Computed values

We ran r²SCAN on orthorhombic CuPdMg4La2 (space group Amm2) and found that its ρλ product along the least favorable axis is 34.8 ×10⁻¹⁶ Ω m².

When tetragonal PtMnCaGe2 (space group I-4m2) is calculated with r²SCAN, the ρλ product along the least favorable axis is 43.5 ×10⁻¹⁶ Ω m².

We ran r2SCAN+rVV10 on Ba6RhPt (space group Amm2) and found that its ρλ product along the least favorable axis is 59.5 ×10⁻¹⁶ Ω m² and its degree of transport spin polarisation is 2 %.

When Cr2TiS4 (space group C2/m) is calculated with r²SCAN, the ρλ product along the least favorable axis is 264 ×10⁻¹⁶ Ω m² and the degree of transport spin polarisation is 7 %.